Calculated properties

ordered NbMo0.5W0.5S3Se (No. 1), (001) plane strained biaxially by -3%
functional: r²SCAN+D3(BJ)
direction-averaged in-plane stress σip (positive for tension): -4.842 GPa